DFT results

Crystal & Space group & Functional & Result \\
\hline
Zn$_2$Ba$_2$PSbF$_2$ & P4mm & r2SCANh & conventional cell volume 178.1 Å³; number of atoms in the cell 8 \\
Ti4Os5Si & P4/mmm & DFT-PBEsol & conventional cell volume (Z = 1) 139.9 Å³ \\
CO$_2$ (carbon dioxide) & C2/c & DFT-PBEsol & conventional cell volume (24 atoms) 185.0 Å³; volume per atom 7.709 Å³ \\
BeMg$_3$C$_2$ & Pn-3m & PET-MAD-S 1.6 (machine-learned potential) & conventional cell volume (12 atoms) 141.8 Å³ \\
PdFe$_7$ & I4/mmm & vdW-DF2 & conventional cell volume (Z = 2) 210.3 Å³ \\
HfS (hafnium monosulfide) & I4$_1$md & Hartree-Fock & conventional cell volume 147.5 Å³; number of atoms in the cell 8 \\
GaNi$_3$Si$_2$ & P6/mmm & AM05 & conventional cell volume 76.88 Å³; number of atoms in the cell 6 \\
AgPt$_4$ & C2/m & DFT-PBEsol & conventional cell volume (10 atoms) 152.9 Å³ \\
Ni$_5$IrFe$_2$ & I4/mmm & SevenNet-0 (machine-learned potential) & conventional cell volume (Z = 2) 184.3 Å³; volume per atom 11.52 Å³ \\
NbTaK$_2$O$_6$ & Fm-3m & DFT-PBEsol & conventional cell volume (40 atoms) 504.4 Å³ \\
SnIn$_2$ZnSb$_4$ & I-42m & r2SCAN+rVV10 & conventional cell volume 525.6 Å³; number of formula units Z 2 \\
HfSi2N4 & P-3m1 & DFT-HSE06 & conventional cell volume (7 atoms) 80.57 Å³; volume per atom 11.51 Å³ \\